Simulation summary

* CaLaNi2Pt6B2 (space group No. 65): r2SCAN meta-GGA n(La 5d) per atom summed over filled states 2.1, centre of gravity of the occupied La 5d states with respect to the Fermi energy -2.99 eV, n(La 4f) per atom summed over filled states 0.2, centre of gravity of the occupied La 4f states with respect to the Fermi energy -1.94 eV, n(Ni 3d) per atom summed over filled states 8.8, centre of gravity of the occupied Ni 3d states with respect to the Fermi energy -1.33 eV
* Y3GeN (space group No. 63): r2SCAN meta-GGA n(Y 4d) per atom summed over filled states 1.9, centre of gravity of the occupied Y 4d states with respect to the Fermi energy -2.17 eV, n(Ge 4s) per atom summed over filled states 1.4, centre of gravity of the occupied Ge 4s states with respect to the Fermi energy -8.48 eV, n(Ge 4p) per atom summed over filled states 3.2, centre of gravity of the occupied Ge 4p states with respect to the Fermi energy -2.22 eV
* BiGeSbO6 (space group No. 163): r2SCAN meta-GGA n(Bi 6s) per atom summed over filled states 1.9, occupied Bi 6s band center relative to the valence band maximum -8.41 eV, n(Bi 6p) per atom summed over filled states 1.2, occupied Bi 6p band center relative to the valence band maximum -4.29 eV, n(Ge 4s) per atom summed over filled states 0.6, occupied Ge 4s band center relative to the valence band maximum -8.15 eV
* SrFeRhGe2 (space group No. 119): r2SCAN meta-GGA n(Ge 4p) per atom summed over filled states 3.2, centre of gravity of the occupied Ge 4p states with respect to the Fermi energy -3.07 eV
* SrNi6Sn6 (space group No. 71): r2SCAN meta-GGA n(Ni 3d) per atom summed over filled states 9.0, centre of gravity of the occupied Ni 3d states with respect to the Fermi energy -1.81 eV, n(Sn 5s) per atom summed over filled states 1.5, centre of gravity of the occupied Sn 5s states with respect to the Fermi energy -7.79 eV, n(Sn 5p) per atom summed over filled states 2.9, centre of gravity of the occupied Sn 5p states with respect to the Fermi energy -3.69 eV
* Th(SeO3)(SeO4) (space group No. 14): r2SCAN meta-GGA n(Th 6d) per atom summed over filled states 1.3, occupied Th 6d band center relative to the valence band maximum -3.62 eV, n(Th 5f) per atom summed over filled states 0.5, occupied Th 5f band center relative to the valence band maximum -2.21 eV, n(Se 4p) per atom summed over filled states 1.7, occupied Se 4p band center relative to the valence band maximum -4.86 eV
* gallium albite (NaGaSi3O8): r2SCAN meta-GGA n(O 2p) per atom summed over filled states 5.1, occupied O 2p band center relative to the valence band maximum -2.50 eV
* La2MgPd3Zn4 (space group P-4m2): r2SCAN meta-GGA n(Zn 3d) per atom summed over filled states 10, centre of gravity of the occupied Zn 3d states with respect to the Fermi energy -7.39 eV
* ScAl7N8 (space group No. 8): r2SCAN meta-GGA n(Sc 3d) per atom summed over filled states 1.4, occupied Sc 3d band center relative to the valence band maximum -1.81 eV, n(Al 3p) per atom summed over filled states 0.8, occupied Al 3p band center relative to the valence band maximum -2.80 eV, n(N 2p) per atom summed over filled states 4.6, occupied N 2p band center relative to the valence band maximum -2.03 eV
* YIrCu (space group No. 74): r2SCAN meta-GGA n(Y 4d) per atom summed over filled states 2.2, centre of gravity of the occupied Y 4d states with respect to the Fermi energy -2.86 eV, n(Ir 5d) per atom summed over filled states 8.1, centre of gravity of the occupied Ir 5d states with respect to the Fermi energy -2.75 eV, n(Cu 3d) per atom summed over filled states 9.7, centre of gravity of the occupied Cu 3d states with respect to the Fermi energy -3.26 eV
* La4Ti9Si4O30 (space group C2/m): r²SCAN+U n(Si 3p) per atom summed over filled states 0.9, centre of gravity of the occupied Si 3p states with respect to the Fermi energy -7.50 eV, n(O 2p) per atom summed over filled states 5.0, centre of gravity of the occupied O 2p states with respect to the Fermi energy -5.49 eV
* Mg2InSn3 (space group Cmmm): r2SCAN meta-GGA n(In 5s) per atom summed over filled states 1.4, centre of gravity of the occupied In 5s states with respect to the Fermi energy -4.92 eV, n(In 5p) per atom summed over filled states 2.0, centre of gravity of the occupied In 5p states with respect to the Fermi energy -4.08 eV, n(Sn 5s) per atom summed over filled states 1.7, centre of gravity of the occupied Sn 5s states with respect to the Fermi energy -6.93 eV
* TlZnCrF6 (space group No. 149): r²SCAN+U n(Cr 3d) per atom summed over filled states 3.9, occupied Cr 3d band center relative to the valence band maximum -2.14 eV, n(F 2p) per atom summed over filled states 5.7, occupied F 2p band center relative to the valence band maximum -3.87 eV
* MnPd4Au (space group No. 12): r2SCAN meta-GGA n(Mn 3d) per atom summed over filled states 5.4, centre of gravity of the occupied Mn 3d states with respect to the Fermi energy -3.03 eV, n(Pd 4d) per atom summed over filled states 9.4, centre of gravity of the occupied Pd 4d states with respect to the Fermi energy -2.36 eV, n(Au 5d) per atom summed over filled states 9.7, centre of gravity of the occupied Au 5d states with respect to the Fermi energy -4.40 eV
* PuCuIn5 (space group P4/mmm): r2SCAN meta-GGA n(Pu 6d) per atom summed over filled states 2.7, centre of gravity of the occupied Pu 6d states with respect to the Fermi energy -3.11 eV, n(Pu 5f) per atom summed over filled states 5.6, centre of gravity of the occupied Pu 5f states with respect to the Fermi energy -0.89 eV, n(Cu 3d) per atom summed over filled states 9.7, centre of gravity of the occupied Cu 3d states with respect to the Fermi energy -3.64 eV
* Cd2ScNbO6 (space group No. 14): r2SCAN meta-GGA n(O 2p) per atom summed over filled states 5.0, occupied O 2p band center relative to the valence band maximum -1.91 eV
* TaNbP (space group No. 62): r2SCAN meta-GGA n(Ta 5d) per atom summed over filled states 4.2, centre of gravity of the occupied Ta 5d states with respect to the Fermi energy -3.22 eV, n(Nb 4d) per atom summed over filled states 4.4, centre of gravity of the occupied Nb 4d states with respect to the Fermi energy -2.96 eV, n(P 3p) per atom summed over filled states 3.5, centre of gravity of the occupied P 3p states with respect to the Fermi energy -5.47 eV
* CsAgOsBr6 (space group No. 149): r²SCAN+rVV10 n(Br 4p) per atom summed over filled states 5.4, occupied Br 4p band center relative to the valence band maximum -2.90 eV
* LaYO3 (space group C2): r2SCAN meta-GGA n(La 5d) per atom summed over filled states 1.2, occupied La 5d band center relative to the valence band maximum -1.86 eV, n(La 4f) per atom summed over filled states 0.2, occupied La 4f band center relative to the valence band maximum -0.98 eV, n(Y 4d) per atom summed over filled states 1.1, occupied Y 4d band center relative to the valence band maximum -1.84 eV
* ScZr2NbO (space group P4/mmm): r2SCAN meta-GGA n(O 2p) per atom summed over filled states 4.9, centre of gravity of the occupied O 2p states with respect to the Fermi energy -6.95 eV
* Hf2ZrNi2Pd2Sb4 (space group No. 6): r2SCAN meta-GGA n(Hf 5d) per atom summed over filled states 3.1, centre of gravity of the occupied Hf 5d states with respect to the Fermi energy -2.91 eV, n(Zr 4d) per atom summed over filled states 3.1, centre of gravity of the occupied Zr 4d states with respect to the Fermi energy -2.66 eV, n(Ni 3d) per atom summed over filled states 8.9, centre of gravity of the occupied Ni 3d states with respect to the Fermi energy -2.29 eV
* Zr6CuZn (space group No. 200): r2SCAN meta-GGA n(Zr 4d) per atom summed over filled states 3.2, centre of gravity of the occupied Zr 4d states with respect to the Fermi energy -1.26 eV, n(Cu 3d) per atom summed over filled states 9.6, centre of gravity of the occupied Cu 3d states with respect to the Fermi energy -3.00 eV, n(Zn 3d) per atom summed over filled states 9.9, centre of gravity of the occupied Zn 3d states with respect to the Fermi energy -6.87 eV
* SrRhPdGa2 (space group No. 119): r2SCAN meta-GGA n(Ga 4p) per atom summed over filled states 2.3, centre of gravity of the occupied Ga 4p states with respect to the Fermi energy -2.70 eV
* Y6AlTe5 (space group C2/m): r²SCAN+rVV10 n(Y 4d) per atom summed over filled states 2.1, centre of gravity of the occupied Y 4d states with respect to the Fermi energy -2.97 eV, n(Al 3p) per atom summed over filled states 2.6, centre of gravity of the occupied Al 3p states with respect to the Fermi energy -1.39 eV, n(Te 5s) per atom summed over filled states 1.6, centre of gravity of the occupied Te 5s states with respect to the Fermi energy -12.65 eV
* Ac2AsO2 (space group No. 2): r2SCAN meta-GGA n(As 4p) per atom summed over filled states 3.6, occupied As 4p band center relative to the valence band maximum -1.28 eV, n(O 2p) per atom summed over filled states 4.6, occupied O 2p band center relative to the valence band maximum -3.12 eV
* La3Ru2Cu (space group No. 123): r2SCAN meta-GGA n(La 5d) per atom summed over filled states 2.2, centre of gravity of the occupied La 5d states with respect to the Fermi energy -2.18 eV, n(La 4f) per atom summed over filled states 0.2, centre of gravity of the occupied La 4f states with respect to the Fermi energy -1.55 eV, n(Ru 4d) per atom summed over filled states 7.4, centre of gravity of the occupied Ru 4d states with respect to the Fermi energy -1.70 eV
* Ba4SrAl5Ge (space group No. 187): r2SCAN meta-GGA n(Ba 5p) per atom summed over filled states 5.9, centre of gravity of the occupied Ba 5p states with respect to the Fermi energy -14.07 eV, n(Al 3p) per atom summed over filled states 2.6, centre of gravity of the occupied Al 3p states with respect to the Fermi energy -2.17 eV, n(Ge 4s) per atom summed over filled states 1.8, centre of gravity of the occupied Ge 4s states with respect to the Fermi energy -7.12 eV
* K6O(SO4)2 (space group No. 225): r2SCAN meta-GGA n(K 3p) per atom summed over filled states 6.0, occupied K 3p band center relative to the valence band maximum -13.38 eV, n(S 3p) per atom summed over filled states 1.2, occupied S 3p band center relative to the valence band maximum -8.02 eV, n(O 2p) per atom summed over filled states 5.0, occupied O 2p band center relative to the valence band maximum -4.28 eV
* SrMn6O11 (space group No. 36): r²SCAN+U n(Mn 3d) per atom summed over filled states 4.9, occupied Mn 3d band center relative to the valence band maximum -4.38 eV, n(O 2p) per atom summed over filled states 5.0, occupied O 2p band center relative to the valence band maximum -4.06 eV
* BaNd2NiO5 (space group Immm): r²SCAN+U n(O 2p) per atom summed over filled states 5.0, occupied O 2p band center relative to the valence band maximum -2.13 eV
* Ra3Gd2MoO9 (space group P-3m1): r2SCAN meta-GGA n(O 2p) per atom summed over filled states 5.0, occupied O 2p band center relative to the valence band maximum -1.99 eV
* CsRb3Hg4Br12 (space group No. 155): r²SCAN+rVV10 n(Br 4p) per atom summed over filled states 5.6, occupied Br 4p band center relative to the valence band maximum -1.03 eV